First-principles data

Within r2SCAN, Zr₉In₂Sn (space group P4/mmm) is found to have a shear modulus of 52.2 GPa, a Young's modulus E of 134 GPa, a ν of 0.28, a mass per unit volume of 7.28 g/cm³, a K of 102 GPa and a Ranganathan–Ostoja-Starzewski anisotropy index of 1.2.